First-principles data

1. cubic Sc2W3O12 in P213: r2SCAN cell volume V 1324 Å³, number of atoms in the cell 68
2. monoclinic La3Ru2Ga3 in C2/m: r2SCAN cell volume V (16 atoms) 375.0 Å³
3. rhombohedral Hg4Hf5N4 in R-3m: r2SCAN cell volume V (hexagonal axes, 39 atoms) 634.1 Å³
4. monoclinic Y2In3AlN6 in Cm: PBEsol cell volume V 302.1 Å³, number of formula units Z 2
5. rhombohedral La3Mg2Sb3O14 in R-3m: r2SCAN cell volume V (hexagonal axes, 66 atoms) 863.9 Å³
6. orthorhombic TiTaCu6 in Pmm2: AM05 cell volume V 99.84 Å³, number of formula units Z 1
7. K2BiScTe4 in P2/m: HSE06 cell volume V (8 atoms) 279.0 Å³
8. Ga2AlAsSb2 in P3m1: PET-OMat-S (machine-learned potential) cell volume V 168.2 Å³, number of atoms in the cell 6